First-principles data

Th5GeSe4 (Immm) was studied in r2SCAN, where its formation energy from the elements equals -1.60 eV atom⁻¹.

Within r2SCAN, Li11Pt2Au2 (P4/mmm) is found to have a formation energy from the elements of -0.39 eV atom⁻¹.

MoTi4Sr5O15 (Cmmm) was studied in r²SCAN+U, where its formation energy from the elements equals -3.29 eV atom⁻¹.

TiGeO4 (Pmn21) was studied in r2SCAN, where its formation energy from the elements equals -2.56 eV atom⁻¹.

HoCoSn (Pnma) was studied in r2SCAN, where its formation energy from the elements equals -0.51 eV atom⁻¹.

Within r2SCAN, Al5CuS8 thiospinel is found to have a formation energy from the elements of -1.18 eV atom⁻¹.

CaCs4I6 (R-3c) was studied in r2SCAN, where its formation energy from the elements equals -1.83 eV atom⁻¹.

C16H15AgN4O3S (P-1) was studied in r²SCAN+rVV10, where its formation energy from the elements equals -0.12 eV atom⁻¹.

Within HSE06, Fe4CoMn3 (P4/mmm) (remark: doubtful) is found to have a formation energy from the elements of 0.12 eV atom⁻¹.

C11H10N4O3S2 (P-1) was studied in r²SCAN+rVV10, where its formation energy from the elements equals -0.12 eV atom⁻¹.

Within r2SCAN, La4B6O15 (C2/c) is found to have a formation energy from the elements of -3.18 eV atom⁻¹.

Sn2OF2 (P42/nmc) was studied in r2SCAN, where its formation energy from the elements equals -1.92 eV atom⁻¹.

Within r²SCAN+rVV10, AlFe2Sb (P4/mmm) is found to have a formation energy from the elements of 0.18 eV atom⁻¹.

ScCuSn (F-43m) was studied in r2SCAN, where its formation energy from the elements equals -0.61 eV atom⁻¹.

CuNiBa6 (P-31c) was studied in LDA, where its formation energy from the elements equals 0.02 eV atom⁻¹.

Within r2SCAN, AlLa3 (Pmmn) is found to have a formation energy from the elements of -0.23 eV atom⁻¹.

Au3Cr (Pm-3m) was studied in OFR2 (remark: not the ground state), where its formation energy from the elements equals 0.04 eV atom⁻¹.

K2CP2 (C2/m) was studied in HSE06, where its formation energy from the elements equals -0.15 eV atom⁻¹.

Pb4AuRb3 (Pmmn) was studied in r²SCAN+rVV10, where its formation energy from the elements equals -0.33 eV atom⁻¹.

Within PBEsol, LuCuSe2 (C2/m) is found to have a formation energy from the elements of -1.17 eV atom⁻¹.

Na4MgGe2Se6 (C2) was studied in r2SCAN, where its formation energy from the elements equals -1.05 eV atom⁻¹.

AlCdBr5 (Immm) was studied in r2SCAN, where its formation energy from the elements equals -1.06 eV atom⁻¹.

SnCuZr (P63mc) was studied in PBEsol, where its formation energy from the elements equals -0.45 eV atom⁻¹.

Within PET-OMAD-S (machine-learned potential), La3Ba (R-3m) is found to have a formation energy from the elements of 0.11 eV atom⁻¹.